DFT results

At the r²SCAN level, TaW2B4 (space group Immm) shows a cell volume V of 137.2 Å³ and a number of formula units Z of 2.

At the r²SCAN level, NiY$_4$Te$_3$ (space group P2/c) shows a cell volume V (Z = 2) of 453.1 Å³ and a volume per atom of 28.32 Å³.

According to HSE06, NbV$_4$Ti (space group F$\bar{4}$3m) has a cell volume V of 350.6 Å³, a number of formula units Z of 4 and a volume per atom of 14.61 Å³.

According to r²SCAN, Sn$_2$CaSrO$_6$ (space group Fm$\bar{3}$m) has a cell volume V (40 atoms) of 527.0 Å³.

According to MACE-MPA-0 (machine-learned potential), Al$_{10}$InMg (space group C2/m) has a cell volume V of 424.8 Å³ and a number of atoms in the cell of 24.

According to r²SCAN, Th$_6$Pr$_4$H$_6$Se$_{15}$ (space group P$\bar{6}$) has a cell volume V (Z = 2) of 1380 Å³.

According to r²SCAN, AlCu$_2$BS$_4$ (space group I$\bar{4}$) has a cell volume V of 258.4 Å³ and a number of atoms in the cell of 16.

According to r²SCAN, Al$_2$Au$_2$Mg$_2$Sr (space group R$\bar{3}$m) has a cell volume V (hexagonal axes, 21 atoms) of 471.8 Å³.

At the PBE level, Pr2MnPd7P3 (space group I-4m2) shows a cell volume V (26 atoms) of 458.6 Å³.

At the r²SCAN level, NiTa3S6 (space group P6322) shows a cell volume V (20 atoms) of 346.2 Å³.

According to PET-OMat-S (machine-learned potential), Nb8Mn (space group I4/mmm) has a cell volume V of 315.0 Å³ and a number of atoms in the cell of 18.

At the TM level, In$_2$SbS (space group P4/mmm) shows a cell volume V of 98.41 Å³ and a number of atoms in the cell of 4.

At the HSE06 level, Ni$_2$CoPtSi$_2$ (space group P4mm) (remark: doubtful: a missing or small moment may come from starting with too little spin, or none) shows a cell volume V of 70.35 Å³ and a number of atoms in the cell of 6.

According to PET-MAD-S 1.6+D3(BJ) (machine-learned potential), antiferrodistortive strontium titanate has a cell volume V of 235.8 Å³ and a number of atoms in the cell of 20.

According to r2SCAN+rVV10, Zn$_2$P$_2$Se$_6$ (zinc phosphorus triselenide) (space group C2/m) has a cell volume V (Z = 2) of 459.6 Å³ and a volume per atom of 22.98 Å³.

At the HSE06 level, HgMg4Se4Te (space group Imm2) shows a cell volume V of 566.8 Å³, a number of atoms in the cell of 20 and a volume per atom of 28.34 Å³.